PBEsol+DMFT run on RuPt6Ni (P4/mmm) finished: Sommerfeld coefficient = 42.096 mJ/(mol K²)
r2SCAN run on Y2Rh6B (Fm-3m) finished: hull distance = 0.0 meV per atom, E_coh = 5.98 eV/atom, DOS at the Fermi level = 0.65 per eV per atom, bare electronic specific heat coefficient γ = 13.68 mJ/(mol K²), calculated density = 9.83 g/cm^3
r²SCAN+rVV10 run on CdHgTeSe (R3m) finished: vibrational entropy S_vib at T = 50 K = 52.8 J/(mol K), vibrational entropy S_vib at T = 100 K = 100.0 J/(mol K), vibrational entropy S_vib at T = 200 K = 162.0 J/(mol K), vibrational entropy S_vib at T = 298 K = 200.0 J/(mol K), vibrational entropy S_vib at T = 600 K = 268.8 J/(mol K), vibrational entropy S_vib at T = 1000 K = 319.6 J/(mol K)
r2SCAN run on Sc₅Sb (Cmmm) finished: hull distance = 94 meV per atom, E_coh = 4.14 eV/atom, DOS at the Fermi level = 0.94 per eV per atom, bare electronic specific heat coefficient γ = 13.26 mJ/(mol K²), calculated density = 4.08 g/cm^3, DFT+SOC formation energy = -0.355 eV/atom
r²SCAN+rVV10 run on non-crystalline La₀.₆₁Si₀.₂₂Al₀.₁₁Zr₀.₀₆O₁.₆₄ (remark: a learned potential made the glass) finished: S_vib at room temperature = 2.60 k_B per atom, ZPE = 68.1 meV per atom
PBEsol+DMFT run on MoBa₂S₄ (I4/mmm) finished: Sommerfeld coefficient = 11.235 mJ/(mol K²)
r2SCAN run on SnCdPt₆ (P4/mmm) finished: hull distance = 0.0 meV per atom, E_coh = 5.13 eV/atom, DOS at the Fermi level = 0.75 per eV per atom, bare electronic specific heat coefficient γ = 14.16 mJ/(mol K²), calculated density = 18.01 g/cm^3, DFT+SOC formation energy = -0.290 eV/atom
r²SCAN+U run on SrMn3Cr4O12 (Im-3) finished: hull distance = 3 meV per atom, DOS at the Fermi level = 0.41 per eV per atom, bare electronic specific heat coefficient γ = 19.4 mJ/(mol K²), calculated density = 5.40 g/cm^3
r2SCAN run on ScTi2Zn2 (C2/m) finished: hull distance = 58 meV per atom, E_coh = 3.48 eV/atom, DOS at the Fermi level = 0.47 per eV per atom, bare electronic specific heat coefficient γ = 5.55 mJ/(mol K²), calculated density = 5.33 g/cm^3
r2SCAN run on Ta₃Se₄ (P6₃/m) finished: hull distance = 0.0 meV per atom, E_coh = 5.69 eV/atom, DOS at the Fermi level = 0.42 per eV per atom, bare electronic specific heat coefficient γ = 6.93 mJ/(mol K²), calculated density = 9.38 g/cm^3, DFT+SOC formation energy = -0.833 eV/atom
r2SCAN run on GaNi₆Co (P4/mmm) finished: hull distance = 11 meV per atom, E_coh = 4.57 eV/atom, DOS at the Fermi level = 0.69 per eV per atom, bare electronic specific heat coefficient γ = 13.04 mJ/(mol K²), calculated density = 9.19 g/cm^3
r2SCAN run on Au₂Ag₂CaBa (P3̄m1) finished: hull distance = 10 meV per atom, E_coh = 3.35 eV/atom, DOS at the Fermi level = 0.30 per eV per atom, bare electronic specific heat coefficient γ = 4.20 mJ/(mol K²), calculated density = 8.46 g/cm^3, DFT+SOC formation energy = -0.568 eV/atom